Calculated properties

r2SCAN shifted to the HSE06 gap predicts that rhombohedral Mg<sub>2</sub>TeSe (R-3m) has an ordinary refractive index at 589 nm of 2.86 and a refractive index along the c axis at 589 nm of 2.80. r2SCAN shifted to the HSE06 gap+SOC predicts that rhombohedral Ge<sub>4</sub>TeSe<sub>3</sub> (R3m) has an ordinary refractive index at 589 nm of 5.36 and a refractive index along the c axis at 589 nm of 5.07. r2SCAN+rVV10 shifted to the HSE06 gap gives trigonal RbNaCdSe<sub>2</sub> (P3m1) an ordinary refractive index at 589 nm of 2.36 and a refractive index along the c axis at 589 nm of 2.42. r2SCAN shifted to the HSE06 gap predicts that rhombohedral RaGa<sub>2</sub>As<sub>2</sub>O<sub>7</sub> (R32) has an ordinary refractive index at 589 nm of 1.79 and a refractive index along the c axis at 589 nm of 1.73.